{"compound": "Ba2AgSb", "space_group": "Fm-3m", "system": "O on Sb's site, in the growth that favours it most", "method": "r2SCAN+rVV10 with HSE06 band edges", "formation energy with the Fermi level at midgap [eV]": 2.41}
{"compound": "KCoB4O6F3", "space_group": "No. 14", "method": "r2SCAN+U", "splitting between the top valence band and the next same-spin band [eV]": 0.00, "magnitude of the VBM offset between spin channels [eV]": 0.24}
{"compound": "DyZnPO", "space_group": "R-3m", "method": "r²SCAN", "splitting of the top two valence bands [eV]": 0.00}
{"compound": "Y3InN", "space_group": "No. 221", "system": "compare: mixture", "method": "RPBE against the same mixture relaxed again", "RPBE formation energy with respect to the mixture of competing phases [meV per atom]": -98}
{"compound": "Ni14PdPt", "space_group": "No. 38", "method": "r²SCAN", "Ni 3d partial density of states at the Fermi level per eV per Ni atom": 0.84, "Pd 4d partial density of states at the Fermi level per eV per Pd atom": 0.37, "Pt 5d partial density of states at the Fermi level per eV per Pt atom": 0.44}
{"compound": "Ni3RuSi4", "space_group": "No. 6", "method": "r²SCAN", "imaginary part of the interband dielectric function at 3 eV": 14, "imaginary part of the interband dielectric function at 5 eV": 14}
{"compound": "HoOs2", "space_group": "No. 194", "method": "r²SCAN", "ratio of absorption cross-section to particle volume for a small sphere suspended in water at wavelengths of 400 to 700 nm [μm²/μm³]": 11, "ratio of absorption cross-section to particle volume for a small sphere suspended in water at wavelengths of 700 to 1350 nm [μm²/μm³]": 3.6}
{"compound": "Sc2TiRh3", "space_group": "No. 123", "method": "r²SCAN", "C11 [GPa]": 239, "C12 [GPa]": 107, "C13 [GPa]": 140, "C33 [GPa]": 179, "C44 [GPa]": 58.5, "C66 [GPa]": 53.0}
{"compound": "Sc2Mg2Cu3", "space_group": "No. 166", "method": "r²SCAN", "scandium electric field gradient (Vzz) [×10²¹ V/m²]": 3.02, "EFG asymmetry parameter η at the Sc site": 0.00, "Sc quadrupolar coupling magnitude [MHz]": 16.1, "max. NQR freq. (Sc) [MHz]": 3.44, "magnesium electric field gradient (Vzz) [×10²¹ V/m²]": -0.96, "EFG asymmetry parameter η at the Mg site": 0.00}
{"compound": "BaAg2SiTeSe3", "space_group": "No. 8", "method": "HSE06", "calculated bandgap energy [eV]": 1.18}
{"compound": "Tl3InGa2I6", "space_group": "No. 12", "method": "r2SCAN+rVV10", "number of electrons in occupied 6s states per Tl atom": 2.0, "band center ε_6s − E_VBM of occupied Tl states [eV]": -4.84, "number of electrons in occupied 6p states per Tl atom": 1.0, "number of electrons in occupied 5s states per In atom": 1.9, "band center ε_5s − E_VBM of occupied In states [eV]": -2.98, "number of electrons in occupied 5p states per In atom": 1.0}
{"compound": "RaGdCuTe3", "space_group": "No. 63", "method": "r2SCAN+rVV10", "absolute value of the spin moment μS at the Gd site (SOC included) [Bohr magnetons]": 6.98}
{"compound": "NiPt3Ge2", "space_group": "No. 72", "method": "r²SCAN", "Ni 3d partial density of states at the Fermi level per eV per Ni atom": 0.24, "Pt 5d partial density of states at the Fermi level per eV per Pt atom": 0.13, "Ge 4s partial density of states at the Fermi level per eV per Ge atom": 0.043, "Ge 4p partial density of states at the Fermi level per eV per Ge atom": 0.13}
{"compound": "Sr2LaNbO6", "space_group": "No. 225", "method": "PBEsol", "remark": "without LO-TO splitting", "highest optical phonon frequency at Γ [cm⁻¹]": 835}
{"compound": "Sn in place of Si at the interface of C54-TiSi2(111) on Si(001)", "system": "1.12×10¹⁴ per cm²", "method": "HSE06", "remark": "an idealized interface; the same calculation in r2SCAN failed its lab check", "segregation energy from bulk Si [eV]": -0.48, "segregation energy from bulk C54-TiSi2 [eV]": -1.30, "partition energy E_part, TiSi2 (C54) vs. silicon, positive if the dopant prefers Si [eV]": 0.81, "ΔΦBn (doped − undoped) [eV]": -0.01}
{"compound": "YGa3N4", "space_group": "No. 121", "method": "r²SCAN", "V/N [Å³/atom]": 12.9}